[r2SCAN with HSE06 band edges] CaTa2O(P4O13)(P2O7) (C2/m), Ti on Ta's site, site 4g at 0 0.24 0, in the growth that favours it most (remark: further charges may be stable): formation energy with the Fermi level at midgap = 1.35 eV
[r2SCAN meta-GGA] Co2CrSi (Fm-3m) (remark: metallic, and in good metals electrons carry most of the heat): B/G = 2.15, compressional wave velocity = 7.26 km s⁻¹, shear wave velocity = 3.89 km s⁻¹, mean sound speed = 4.34 km s⁻¹, characteristic Debye temperature Θ = 583 K, κ_ph,min = 1.7 W/m-K
[r2SCAN meta-GGA] TiTaNiPt (#99): modulus of elasticity in shear = 80.7 GPa, modulus of elasticity = 214 GPa, negative ratio of transverse to axial strain = 0.33, density = 13.4 g/cm^3, B = 205 GPa, universal elastic anisotropy index = 0.86
[r2SCAN meta-GGA] half-Heusler ScNiSb: nearest-neighbour Ni–Sb distance = 2.63 Å, nearest-neighbour Sc–Ni distance = 2.63 Å
[r2SCAN meta-GGA] Mg2RuIn (P63/mmc): a = 4.621 Å, c-axis lattice parameter = 8.352 Å, density = 5.687 g/cm^3, nearest-neighbor distance averaged over all atoms = 2.698 Å, closest atom–atom distance = 2.668 Å
[r2SCAN meta-GGA] SrAu2In2 (I4/mmm): magnitude of the In quadrupole coupling constant = 73.2 MHz, highest zero-field quadrupole resonance frequency of the In nuclei = 12.2 MHz
[r2SCAN meta-GGA] Rb2LiYF6 (Fm-3m): electric field gradient V_zz at Rb = 0.00 ×10²¹ V/m², electric field gradient V_zz at Li = 0.00 ×10²¹ V/m², electric field gradient V_zz at Y = 0.00 ×10²¹ V/m², electric field gradient V_zz at F = 1.27 ×10²¹ V/m², η_Q(F) = 0.00
[HSE06 hybrid DFT] Sn3PoS8 (R-3m): calculated monolayer energy gap = 1.87 eV
[r2SCAN+U] RbSrVF6 (#74): Rb 4p electron count per atom (filled states) = 6.0, centroid of the occupied Rb 4p PDOS (E_VBM = 0) = -9.51 eV, V 3d electron count per atom (filled states) = 2.9, centroid of the occupied V 3d PDOS (E_VBM = 0) = -2.23 eV, F 2p electron count per atom (filled states) = 5.7, centroid of the occupied F 2p PDOS (E_VBM = 0) = -4.31 eV
[r2SCAN meta-GGA] (112)-oriented CdSO4 surface (#63), terminated by O over O and O: outward displacement of the outermost O atoms relative to the slab centre = -0.34 Å
[r2SCAN+rVV10] As2S3 (#161): K_0 = 18 GPa; vs observed: As2S3 (amorphous): bulk modulus 13 GPa (adiabatic)
[r2SCAN+rVV10] AgPbBiSe3 (#11): average QTAIM atomic volume of Ag = 18.9 Å^3, average QTAIM atomic volume of Pb = 25.4 Å^3, average QTAIM atomic volume of Bi = 23.1 Å^3, average QTAIM atomic volume of Se = 30.6 Å^3
[HISS] YIr4Ge6 (#121): mean density of states in a window of roughly ±0.4 eV centred on E_F = 0.195 states/eV per atom
[r2SCAN+rVV10] Y5SiTe4 (#87): DOS(E_F) (with SOC) = 0.48 per eV per atom
[r2SCAN+rVV10] hexagonal LaSeF(10-10) on cubic BaSnO3(100): work per unit area to separate the interface into two free surfaces = 0.820 J/m2, shortest interfacial contact distance = 2.43 Å, dipole potential step across the interface = 1.50 eV
[r2SCAN meta-GGA] NbRhSi (#62): reflectivity for light of wavelength 450 nm = 53 %, reflectivity for light of wavelength 550 nm = 55 %, reflectivity for light of wavelength 633 nm = 58 %, reflectivity for light of wavelength 650 nm = 58 %
[r2SCAN meta-GGA] Sr5Ca2 (#12): density = 2.34 g/cm^3
[r2SCAN meta-GGA] BaRhAl4Si2 (#123): Re ε_r at 633 nm wavelength = 6.1, imaginary part of the dielectric function at 633 nm = 21
[r2SCAN meta-GGA] TiMoPt4 (#47): mean density of states in a window of roughly ±0.2 eV centred on E_F = 0.571 states/eV per atom
[r2SCAN+rVV10] WTeSe (P-6m2): modulus of elasticity in shear = 35.7 GPa, modulus of elasticity = 85.2 GPa, negative ratio of transverse to axial strain = 0.19, density = 9.38 g/cm^3, B = 37.0 GPa, universal elastic anisotropy index = 3.2
[r2SCAN meta-GGA] Zr3Rh9Sn3Si2 (P-62m): unscreened plasma energy of the conduction electrons = 3.62 eV, lowest principal unscreened plasma frequency = 1.82 eV, energy of the lowest-lying plasmon = 18.76 eV, solar absorptance of an opaque sample = 45 %, T_vis of a 10 nm film = 23 %, spectral extent of optical hyperbolicity = 0.00 eV
[r2SCAN with spin–orbit coupling] Ba2SnOF6 (#9): r2SCAN band gap with spin-orbit coupling = 4.92 eV
[r2SCAN meta-GGA] Ca2LaIrO6 (#14): electric field gradient V_zz at Ca = -3.41 ×10²¹ V/m², η_Q(Ca) = 0.72, magnitude of the Ca quadrupole coupling constant = 3.37 MHz, highest zero-field quadrupole resonance frequency of the Ca nuclei = 0.682 MHz, electric field gradient V_zz at La = -16.0 ×10²¹ V/m², η_Q(La) = 0.53
[r2SCAN+rVV10] orthorhombic ScAlN2(010) [wurtzite (10-10)] on cubic RbGeI3(110): work per unit area to separate the interface into two free surfaces = 1.28 J/m2, shortest interfacial contact distance = 1.85 Å, dipole potential step across the interface = -3.37 eV